Calculated properties

Ti2Ga3 on Ga2AsSb(110) by r2SCAN => energy per unit interface area 0.84 J m-2
NbB2 on ZnSe(001) by r2SCAN => energy per unit interface area 1.16 J m-2
RhSn on Ge(110) by r2SCAN => energy per unit interface area 0.67 J m-2
Pt on Ga2AsSb(110) by r2SCAN => energy per unit interface area -1.34 J m-2
BaSi on AlGaN2(10-10) by r2SCAN => energy per unit interface area 1.00 J m-2
ZrGe2 on AlN(0001) by r2SCAN => energy per unit interface area 1.76 J m-2
SrSi on Si(100) by r2SCAN => energy per unit interface area 0.56 J m-2
Bi on InGaAs2(110) by r2SCAN => energy per unit interface area 0.512 J m-2
Y on AlSb(001) by r2SCAN => energy per unit interface area -2.09 J m-2
Ir on GaN(10-10) by r2SCAN => energy per unit interface area 2.50 J m-2
WIr3 on F-terminated diamond(100) by r2SCAN => energy per unit interface area -0.88 J m-2
LaS on Si(110) by r2SCAN => energy per unit interface area 1.05 J m-2
AuGa2 on 3C-SiC(100) by r2SCAN => energy per unit interface area 1.43 J m-2
Na on 6H-SiC(000-1) by r2SCAN => energy per unit interface area 2.11 J m-2
RhSi on Si(110) by r2SCAN => energy per unit interface area 1.15 J m-2
HfW2 on GaP(100) by r2SCAN => energy per unit interface area 0.27 J m-2
Pt2Ge on Ge(111) by r2SCAN => energy per unit interface area 0.0345 J m-2
ScB2 on GaN(0001) by r2SCAN => energy per unit interface area -0.22 J m-2
Ag on SiGe(110) by r2SCAN => energy per unit interface area 0.878 J m-2
V2B3 on CdSe(0001) by r2SCAN => energy per unit interface area 1.87 J m-2
Zr on In2AsP(001) by r2SCAN => energy per unit interface area -1.85 J m-2
ScAg4 on GaN(0001) by r2SCAN => energy per unit interface area 1.41 J m-2
Gd3Si5 on Si(111), with interfacial Ga by r2SCAN => energy per unit interface area 0.27 J m-2
NiSi2 on InAlP2(110) by r2SCAN => energy per unit interface area 0.81 J m-2
HfGa2 on BeTe(110) by r2SCAN => energy per unit interface area 0.93 J m-2
Ti3Cu4 on O-terminated diamond(100) by r2SCAN => energy per unit interface area -4.97 J m-2
YIr2 on Ge(110) by r2SCAN => energy per unit interface area 0.28 J m-2
Mg2Cu on c-BN(001) by r2SCAN => energy per unit interface area 3.83 J m-2
ScP on β-Ga2O3(001) by r2SCAN => energy per unit interface area -2.60 J m-2
K on CdTe(110) by r2SCAN => energy per unit interface area -1.87 J m-2
Ru on AlAs(110) by r2SCAN => energy per unit interface area 1.39 J m-2